Computed values

r²SCAN, harmonic, at constant volume gives Sc6OsSb2 in P-62m, No. 189 (element: Os) a harmonic heat capacity at 298 K by r2SCAN of 213.3 J/(mol K).
r²SCAN+U predicts that CoGaTeO6 in P4_2nm, No. 102 has an isochoric heat capacity (50 K) of 10.8 J/(mol K), an isochoric heat capacity (100 K) of 47.7 J/(mol K), an isochoric heat capacity (200 K) of 114.3 J/(mol K), an isochoric heat capacity (298 K) of 155.7 J/(mol K), an isochoric heat capacity (600 K) of 201.6 J/(mol K) and an isochoric heat capacity (1000 K) of 216.0 J/(mol K).
DFT (r2SCAN) predicts that TaZrWMo in F-43m, No. 216 has a lowest optical phonon at the zone centre (negative if imaginary) of 152.0 cm⁻¹, a mean linear thermal expansion coefficient at 300 K of 6.698 10⁻⁶/K, a mean Grüneisen parameter at 300 K of 1.763, a heat capacity at constant pressure at 300 K of 99.52 J/(mol K) and an entropy at 298.15 K of 144.92 J/(mol K).
r²SCAN+rVV10 gives Sr2La4Sb3O2 in I4/mmm, No. 139 an energy above hull of 33 meV/atom, a cohesive energy of 5.17 eV/atom, a states at Fermi level of 0.25 per eV per atom, an unenhanced Sommerfeld coefficient of 6.5 mJ/(mol K²), a density of 5.91 g/cm³ and a formation energy with spin-orbit coupling of -1.997 eV/atom.
PBEsol+DMFT gives the (0001) surface of RuPt2Al4 in R-3m (13.7 Å film) an electronic heat capacity coefficient γ of 6.692 mJ/(mol K²).
r²SCAN+rVV10 gives amorphous Ge2Te3Se5 (remark: a learned potential made the glass) a vibrational entropy at 300 K of 5.28 k_B per atom and a zero-point energy of 24.6 meV/atom.
DFT (r2SCAN) gives Rh6Sn5B2 in P-62m, No. 189 an energy above hull of 0.0 meV/atom, a cohesive energy of 5.19 eV/atom, a states at Fermi level of 0.25 per eV per atom, an unenhanced Sommerfeld coefficient of 7.7 mJ/(mol K²), a density of 9.71 g/cm³ and a formation energy with spin-orbit coupling of -0.465 eV/atom.
r²SCAN+U predicts that CrBO3 in R-3c, No. 167 has an isochoric heat capacity (50 K) of 2.5 J/(mol K), an isochoric heat capacity (100 K) of 17.5 J/(mol K), an isochoric heat capacity (200 K) of 51.0 J/(mol K), an isochoric heat capacity (298 K) of 73.0 J/(mol K), an isochoric heat capacity (600 K) of 104.0 J/(mol K) and an isochoric heat capacity (1000 K) of 116.0 J/(mol K).
DFT (r2SCAN) gives Fe5Al8 in I-43m, No. 217 an isochoric heat capacity (50 K) of 43 J/(mol K), an isochoric heat capacity (100 K) of 136 J/(mol K), an isochoric heat capacity (200 K) of 244 J/(mol K), an isochoric heat capacity (298 K) of 283 J/(mol K), an isochoric heat capacity (600 K) of 313 J/(mol K) and an isochoric heat capacity (1000 K) of 320 J/(mol K).
DFT (r2SCAN) predicts that Sc4PSeS2 in P2/m has an energy above hull of 21 meV/atom, a cohesive energy of 5.47 eV/atom, a states at Fermi level of 0.45 per eV per atom, an unenhanced Sommerfeld coefficient of 8.48 mJ/(mol K²) and a density of 3.94 g/cm³.
r²SCAN+rVV10 gives Bi8Se7 in P-3m1, No. 164 an energy above hull of 6 meV/atom, a cohesive energy of 2.95 eV/atom, a states at Fermi level of 0.06 per eV per atom, an unenhanced Sommerfeld coefficient of 2.1 mJ/(mol K²), a density of 8.12 g/cm³ and a formation energy with spin-orbit coupling of -0.274 eV/atom.
DFT (r2SCAN) predicts that CsAgH2 in I-42d, No. 122 has a vibrational entropy (50 K) of 29.6 J/(mol K), a vibrational entropy (100 K) of 62.0 J/(mol K), a vibrational entropy (200 K) of 105.6 J/(mol K), a vibrational entropy (298 K) of 135.2 J/(mol K), a vibrational entropy (600 K) of 193.2 J/(mol K) and a vibrational entropy (1000 K) of 240.0 J/(mol K).
r²SCAN+rVV10 predicts that ZrSnSe4 in Imm2, No. 44 has an isochoric heat capacity (50 K) of 58.8 J/(mol K), an isochoric heat capacity (100 K) of 107.4 J/(mol K), an isochoric heat capacity (200 K) of 136.2 J/(mol K), an isochoric heat capacity (298 K) of 143.4 J/(mol K), an isochoric heat capacity (600 K) of 148.2 J/(mol K) and an isochoric heat capacity (1000 K) of 148.8 J/(mol K).
DFT (r2SCAN) predicts that BaNb2O6 in C2221 has an isochoric heat capacity (50 K) of 33.3 J/(mol K), an isochoric heat capacity (100 K) of 78.3 J/(mol K), an isochoric heat capacity (200 K) of 141.3 J/(mol K), an isochoric heat capacity (298 K) of 173.7 J/(mol K), an isochoric heat capacity (600 K) of 208.8 J/(mol K) and an isochoric heat capacity (1000 K) of 218.7 J/(mol K).
r²SCAN+rVV10 gives Ba9Bi3N2 in P-3m1, No. 164 an energy above hull of 57 meV/atom, a cohesive energy of 3.60 eV/atom, a states at Fermi level of 0.52 per eV per atom, an unenhanced Sommerfeld coefficient of 17.1 mJ/(mol K²), a density of 6.27 g/cm³ and a formation energy with spin-orbit coupling of -0.925 eV/atom.
DFT (r2SCAN) predicts that BaCa2V2O8 in R-3, No. 148 has a vibrational entropy (50 K) of 22 J/(mol K), a vibrational entropy (100 K) of 75 J/(mol K), a vibrational entropy (200 K) of 187 J/(mol K), a vibrational entropy (298 K) of 277 J/(mol K), a vibrational entropy (600 K) of 469 J/(mol K) and a vibrational entropy (1000 K) of 627 J/(mol K).
DFT (r2SCAN) gives Pd8Zn2Bi in C2/m, No. 12 an energy above hull of 25 meV/atom, a cohesive energy of 3.79 eV/atom, a states at Fermi level of 0.34 per eV per atom, an unenhanced Sommerfeld coefficient of 8.8 mJ/(mol K²), a density of 11.61 g/cm³ and a formation energy with spin-orbit coupling of -0.312 eV/atom.
DFT (r2SCAN) gives Mn3O(PO4)3 in P2_1/m, No. 11 an energy above hull of 57 meV/atom, a cohesive energy of 5.14 eV/atom, a states at Fermi level of 0.15 per eV per atom, an unenhanced Sommerfeld coefficient of 6.8 mJ/(mol K²) and a density of 3.44 g/cm³.
DFT-PBEsol predicts that rock-salt YAs in Fm-3m, No. 225 has a mean linear thermal expansion coefficient at 300 K of 9.829 10⁻⁶/K, a mean Grüneisen parameter at 300 K of 1.476, a heat capacity at constant pressure at 300 K of 48.04 J/(mol K) and an entropy at 298.15 K of 66.96 J/(mol K).
DFT-PBEsol predicts that Sc2AlN3 in Pmmm has a mean linear thermal expansion coefficient at 300 K of 10.83 10⁻⁶/K, a mean Grüneisen parameter at 300 K of 2.410, a heat capacity at constant pressure at 300 K of 114.36 J/(mol K) and an entropy at 298.15 K of 94.08 J/(mol K).
DFT (r2SCAN) predicts that SrAgScS3 in P21/m has an isochoric heat capacity (50 K) of 42.0 J/(mol K), an isochoric heat capacity (100 K) of 90.0 J/(mol K), an isochoric heat capacity (200 K) of 128.4 J/(mol K), an isochoric heat capacity (298 K) of 139.2 J/(mol K), an isochoric heat capacity (600 K) of 147.0 J/(mol K) and an isochoric heat capacity (1000 K) of 148.8 J/(mol K).
PBEsol+DMFT predicts that MgTi2Au3 in P4/mmm, No. 123 has an electronic heat capacity coefficient γ of 23.280 mJ/(mol K²).
PBEsol+DMFT predicts that In2CuGeO5 in P3m1 has an electronic heat capacity coefficient γ of 5.670 mJ/(mol K²).
PBEsol+DMFT gives Co4Zn4Sn2SiGe in Imm2, No. 44 an electronic heat capacity coefficient γ of 20.71 mJ/(mol K²).